DFT results

formula	symmetry	system	functional	remark	S (300 K, doping 1e+18 cm⁻³) [μV/K]	S (300 K, doping 1e+19 cm⁻³) [μV/K]	S (300 K, doping 1e+20 cm⁻³) [μV/K]	S (300 K, doping 1e+21 cm⁻³) [μV/K]
Ga2Si2O7	P2_1/c	holes	HSE06 + SOC	The holes are so heavy that they may hop rather than move in bands, which the calculation assumes	807	608	410	210
Ca2P2Se6	P2_1/c	holes	HSE06 + SOC	-	674	476	282	107